DFT results

We ran r2SCAN meta-GGA on ScRh2Bi [Fm-3m, No. 225] and found that its DOS at the Fermi level (SOC included) is 1.29 per eV per atom. We ran r2SCAN+rVV10 on Ba3GaBi [C2/m] (remark: metallic, and in good metals electrons carry most of the heat) and found that its Pugh's ductility index (B/G) is 2.10, its longitudinal acoustic velocity is 2.48 km s⁻¹, its transverse elastic wave velocity v_t is 1.34 km s⁻¹, its average acoustic velocity is 1.50 km s⁻¹, its Debye characteristic temperature is 128 K and its minimum lattice thermal conductivity κ_min is 0.24 W/mK. When In2Ga2STe3 [Pm, No. 6] is calculated with rVV10 (remark: doubtful: the gap is so narrow that the bands may be inverted), the hole eff. mass (directional harmonic avg.) is 0.272 m_e. When an As_Sc center in xenotime-type ScAsO4 is calculated with r2SCAN with HSE06 band edges (remark: further charges may be stable), the charge-state transition level (+/2+) referenced to the VBM is 1.36 eV, the charge-state transition level (+/2+) under the CBM is 4.64 eV, the charge-state transition level (0/+) referenced to the VBM is 1.51 eV and the charge-state transition level (0/+) under the CBM is 4.50 eV. When Co2Pt8ZnCd [I4/mmm] (at 15 GPa) is calculated with r2SCAN meta-GGA (remark: without LO-TO splitting), the highest-frequency Γ mode without LO–TO splitting is 274 cm⁻¹. We ran r2SCAN meta-GGA on YPd6P4 [P-6m2, No. 187] and found that its 4d-projected electron count per Y site in the occupied bands is 2.1, its occupied Y 4d band center relative to the Fermi level is -3.56 eV, its 4d-projected electron count per Pd site in the occupied bands is 9.2, its occupied Pd 4d band center relative to the Fermi level is -3.91 eV, its 3p-projected electron count per P site in the occupied bands is 3.6 and its occupied P 3p band center relative to the Fermi level is -4.77 eV. When Ti4Cr2In5 [P2/m, No. 10] is calculated with r2SCAN meta-GGA, the average Ti Bader charge is 1.02 e, the average Cr Bader charge is -0.77 e and the average In Bader charge is -0.51 e. We ran WC on a Pt_Li center in NaLi2AsO4 [Pmn2_1, No. 31] (25% Pt-doped) (remark: doubtful) and found that its total spin moment per cell is 0.194 μ_B and its maximum atom-resolved spin moment is 0.118 μ_B. We ran r2SCAN meta-GGA on V3W3Si2 [R32, No. 155] and found that its electric field gradient (EFG) V_zz at vanadium nuclei is -1.34 ×10²¹ V/m², its asymmetry parameter of the electric field gradient at V is 0.05, its magnitude of C_Q(V) is 1.69 MHz, its highest NQR transition frequency for V is 0.361 MHz, its electric field gradient (EFG) V_zz at tungsten nuclei is 13.7 ×10²¹ V/m² and its asymmetry parameter of the electric field gradient at W is 0.06. We ran r2SCAN meta-GGA on VPd9Zn2 [P4/mmm] and found that its volume is 14.5 Å³ per atom. We ran r2SCAN meta-GGA on Ir2B3 [P6_3/mmc, No. 194] and found that its ε_2 at 0.5 eV excluding the intraband (Drude) term is 32, its ε_2 at 0.75 eV excluding the intraband (Drude) term is 38, its ε_2 at 1 eV excluding the intraband (Drude) term is 44, its ε_2 at 1.25 eV excluding the intraband (Drude) term is 42, its ε_2 at 1.5 eV excluding the intraband (Drude) term is 26 and its ε_2 at 2 eV excluding the intraband (Drude) term is 17. We ran r2SCAN meta-GGA on Fe3Rh2Ga3 [R3m, No. 160] and found that its volume is 13.1 Å³ per atom.